Calculated properties

SrMg₅Si₃ (space group Cmcm) was studied in r2SCAN meta-GGA, where its interband absorption edge equals 0.88 eV, its solar absorptivity of the opaque material equals 50 %, its luminous transmittance T_lum for a 10 nm thin film equals 14 %, its spectral width of the hyperbolic regime equals 0.00 eV and its average interband dielectric loss factor ε″ over the 800–2500 nm band equals 3.4. LaWN₃ (space group Amm2) was studied in r2SCAN meta-GGA, where its interband absorption edge equals 0.41 eV, its solar absorptivity of the opaque material equals 68 %, its luminous transmittance T_lum for a 10 nm thin film equals 57 %, its spectral width of the hyperbolic regime equals 0.00 eV and its average interband dielectric loss factor ε″ over the 800–2500 nm band equals 4.4. Within r2SCAN meta-GGA, Ag2CdGeO4 (space group I-4) is found to have an interband absorption edge of 1.96 eV, a solar absorptivity of the opaque material of 83 %, a luminous transmittance T_lum for a 10 nm thin film of 83 %, a spectral width of the hyperbolic regime of 0.00 eV and an average interband dielectric loss factor ε″ over the 800–2500 nm band of 0.26. CsAg₂Hg₂F₇ (space group I4/mmm) was studied in r2SCAN meta-GGA, where its interband absorption edge equals 3.37 eV, its solar absorptivity of the opaque material equals 90 %, its luminous transmittance T_lum for a 10 nm thin film equals 94 %, its spectral width of the hyperbolic regime equals 0.00 eV and its average interband dielectric loss factor ε″ over the 800–2500 nm band equals 0.07. Within r2SCAN meta-GGA, HoH3 (space group P-3c1) is found to have an interband absorption edge of 2.08 eV, a solar absorptivity of the opaque material of 76 %, a luminous transmittance T_lum for a 10 nm thin film of 74 %, a spectral width of the hyperbolic regime of 0.00 eV and an average interband dielectric loss factor ε″ over the 800–2500 nm band of 0.00.